Computed values

| Formula | Functional | Remark | Electronic dielectric constant | Static dielectric constant |
|---|---|---|---|---|
| Si<sub>0.67</sub>Ca<sub>0.33</sub>O<sub>1.256</sub>N<sub>0.276</sub> glass | r²SCAN+rVV10 | a learned potential made the glass | 2.79 | 7.85 |
| 34.2Al<sub>2</sub>O<sub>3</sub>-38.9SiO<sub>2</sub>-26.8CaO glass (mol%) | r²SCAN+rVV10 | a learned potential made the glass | 2.61 | 7.90 |
| 66.7Al<sub>2</sub>O<sub>3</sub>-23.8B<sub>2</sub>O<sub>3</sub>-9.5ZrO<sub>2</sub> glass (mol%) | r²SCAN+rVV10 | a learned potential made the glass | 2.82 | 7.82 |
| amorphous Hf39Zr36La25 oxynitride with 6% N | r²SCAN+rVV10 | a learned potential made the glass | 4.55 | 24.0 |
| 48.6ZrO<sub>2</sub>-40.9HfO<sub>2</sub>-10.5Ta<sub>2</sub>O<sub>5</sub> glass (mol%) | r²SCAN+rVV10 | a learned potential made the glass | 4.56 | 22.3 |
| 48.8Al<sub>2</sub>O<sub>3</sub>-27.2MgO-11.2P<sub>2</sub>O<sub>5</sub>-12.8SiO<sub>2</sub> glass (mol%) | r²SCAN+rVV10 | a learned potential made the glass | 2.65 | 7.84 |
| Si<sub>0.82</sub>Al<sub>0.18</sub>O<sub>0.472</sub>N<sub>0.959</sub> glass | r²SCAN+rVV10 | a learned potential made the glass | 3.56 | 7.80 |
| Ge<sub>30</sub>As<sub>30</sub>Te<sub>28</sub>Se<sub>12</sub> glass | r²SCAN+rVV10 | a learned potential made the glass | 14.2 | 19.9 |
| 57.7SiO<sub>2</sub>-39.2MgO-3.1Al<sub>2</sub>O<sub>3</sub> glass (mol%) | r²SCAN+rVV10 | a learned potential made the glass | 2.54 | 7.23 |
| 53.2Al<sub>2</sub>O<sub>3</sub>-38.7HfO<sub>2</sub>-8.1Y<sub>2</sub>O<sub>3</sub> glass (mol%) | r²SCAN+rVV10 | a learned potential made the glass | 3.31 | 11.6 |
| amorphous Si60Bi25Hf15 oxide | r²SCAN+rVV10 | a learned potential made the glass | 3.04 | 8.87 |
| 93SiO<sub>2</sub>·7B<sub>2</sub>O<sub>3</sub> glass | r²SCAN+rVV10 | a learned potential made the glass; the cells have voids | 2.10 | 3.67 |